{"compound": "holmium oxide fluoride", "space_group": "#216", "method": "DFT (r2SCAN)", "cell volume [Å³]": 152.6, "number of formula units Z": 4}
{"compound": "V3Fe", "space_group": "Pm-3n", "method": "PET-OMat-S (machine-learned potential)", "cell volume (8 atoms) [Å³]": 100.2}
{"compound": "zinc-blende chromium monoarsenide", "method": "DFT (r2SCAN)", "cell volume (8 atoms) [Å³]": 179.6}
{"compound": "Zr2ScRu3", "space_group": "#71", "method": "DFT (PBEsol)", "cell volume (Z = 2) [Å³]": 203.1}